According to DFT-r2SCAN, Sc3CuN (Imma) has a quadrupole coupling size (N) of 0.102 MHz and a highest NQR line (N) of 0.093 MHz.
At the r2SCAN+rVV10 level, Sc2Te5O13 (P-1, #2) shows an isochoric specific heat at 298 K of 0.414 J/(g K).